According to PBEsol, intermetallic CaMgZn$_2$Al (100) (I$\bar{4}$m2) (12.6 Å thick) has a surface formation energy of 1.02 J m⁻².
At the r2SCAN level, the (21-30) surface of Zr3Cu4Ge2 (P-62m) shows a surface formation energy of 1.99 J m⁻².
According to r2SCAN, the (110) surface of LaCo2GeN (Cmcm) has a surface formation energy of 1.45 J m⁻².
At the r2SCAN level, spinel ZnV$_2$O$_4$ (210) shows a surface formation energy of 1.69 J m⁻².
According to r2SCAN, the (101) surface of thulium nickel germanide TmNiGe (Pnma) (top layer Tm$_2$NiGe, then NiGe) has a surface formation energy of 1.30 J m⁻².
At the r2SCAN+rVV10 level, the (10-17) surface of Bi2SbSe (R-3m) shows a surface formation energy of 0.42 J m⁻².
At the PBEsol level, 1T-Li$_2$NiO$_2$ (0001) (4.9 Å thick) shows a surface formation energy of 0.43 J m⁻².
At the r2SCAN+rVV10 level, the (10-12) surface of Pm2Cd3F12 (P-3) shows a surface formation energy of 0.94 J m⁻².
At the r2SCAN level, the (010) surface of CdZn3Te4 (Cm) (4.4 Å film) shows a surface formation energy of 0.24 J m⁻².
At the HISS level, intermetallic Mg$_2$HfGa$_5$ (100) (I4/mmm) (4.0 Å thick) (remark: doubtful: it includes the strain energy of another functional's geometry) shows a surface formation energy of 1.07 J m⁻².
At the r2SCAN level, the (10$\bar{1}$0) surface of zirconium zinc nitride Zr$_2$ZnN (P6$_3$/mmc) shows a surface formation energy of 1.43 J m⁻².
At the r2SCAN level, the (120) surface of barium mercury sulfide BaHgS$_2$ (Pmc2$_1$) shows a surface formation energy of 0.46 J m⁻².
At the r2SCAN+rVV10 level, the (20-1) surface of 1T'-TaTe2 (C2/m) (ending in Te over Te and Te) shows a surface formation energy of 0.22 J m⁻².
At the r2SCAN level, the (001) surface of silver cadmium aluminum sulfide AgCd$_2$AlS$_4$ (I$\bar{4}$2m) (top layer a half-occupied layer of Cd, then 2 S) shows a surface formation energy of 0.58 J m⁻².
At the r2SCAN level, Ba(O$_2$)F (110) (Cmme) (remark: perhaps lowered by a distortion) shows a surface formation energy of 0.38 J m⁻².
At the r2SCAN level, alpha-KHF$_2$ (101) (I4/mcm) (top layer a half-occupied layer of K, then F) shows a surface formation energy of 0.34 J m⁻².